Calculated properties

Boltzmann equation in r²SCAN+U, with Sr's mass set to 40.1 predicts that SrCu3O4 (space group #223) (temperature: 300, mass of: Sr, mass: 40.1) has a mean relative phonon linewidth at 300 K (BTE, r2SCAN+U, one element's mass changed) of 1.70 %, a fraction of κL due to wave-like tunneling at 300 K from the r2SCAN+U Boltzmann transport equation with one element's atomic mass altered of 5.00 %, a four-phonon scattering fraction for heat-carrying phonons at 300 K (BTE, r2SCAN+U, one element's mass changed) of 4.0 % and a phonon mean free path at 50% cumulative lattice thermal conductivity at 300 K (BTE, r2SCAN+U, one element's mass changed) of 50.0 nm.